First-principles data

Rb3Ta2AsS11 (Cc) by optB86b-vdW -> cell volume V (Z = 4) 1750 Å³
Bi2FeCrO6 (P21) by DFT-r2SCAN -> unit cell volume (20 atoms) 240.2 Å³
MgZrO3 (R-3) by DFT-r2SCAN -> volume of the unit cell (hexagonal axes, 30 atoms) 348.0 Å³
CaTiVCoCu (Imma) by DFT-r2SCAN -> cell volume (Z = 16) 1456 Å³
Pd4S5F3 (Imm2) by DFT-PBE -> conventional cell volume 479.8 Å³, number of atoms in the cell 24, volume per atom 19.99 Å³
LaSBr (P4/nmm) by optB88-vdW -> unit cell volume (Z = 2) 158.9 Å³
MgZnIn (F-43m) by HSE12s -> volume of the conventional unit cell (Z = 4) 268.6 Å³
Ca4IrBi (C2/c) by DFT-r2SCAN -> unit cell volume (24 atoms) 738.5 Å³
In2Te (P-3m1) by DFT-HSE06 -> conventional cell volume 94.59 Å³, number of atoms in the cell 3
TaW6Mo2As (P4/nmm) by DFT-r2SCAN -> cell volume V 322.6 Å³, number of atoms in the cell 20
La2MgAg (Fm-3m) by DFT-r2SCAN -> volume of the conventional unit cell (Z = 4) 474.6 Å³
K2SiAs2 (Ibam) by vdW-DF3-opt1 -> unit cell volume (Z = 4) 572.8 Å³
CsCl-type NiAl by DFT-r2SCAN -> cell volume V (2 atoms) 23.46 Å³
Zr4GaN3 (Pm-3m) by TM -> volume of the unit cell (Z = 1) 112.2 Å³
CdSnPAs (I212121) by DFT-HSE06 -> unit-cell volume 430.2 Å³, number of formula units Z 4
ordered TbSe0.5S0.5 (R-3m) by DFT-r2SCAN -> cell volume (hexagonal axes) 272.0 Å³, number of atoms in the cell 12, volume per atom 22.67 Å³
α-Si3N4 by GFN1-xTB (tight binding) -> conventional cell volume (28 atoms) 320.0 Å³
Ga4Se3S (P3m1) by PBE+D3(BJ) -> cell volume V 190.3 Å³, number of formula units Z 1, volume per atom 23.79 Å³
Ga2CS (P3m1) by PET-OMat-S (machine-learned potential) -> conventional cell volume (4 atoms) 66.02 Å³
K3SbBr6 (Fm-3m) by DFT-PBEsol -> conventional cell volume 1560 Å³, number of formula units Z 4
W2GeSi3 (I41md) by DFT (LDA) -> unit cell volume 326.4 Å³, number of formula units Z 4
Sb2S3 (Pmn21) by HSE06+D3(BJ) -> unit-cell volume 269.6 Å³, number of atoms in the cell 10
Tb2Fe17C3 (R-3m) by DFT-PBE -> cell volume V (hexagonal axes) 803.9 Å³, number of atoms in the cell 66, volume per atom 12.18 Å³
FeTiOsO6 (P312) by r2SCAN+U -> unit-cell volume 94.50 Å³, number of formula units Z 1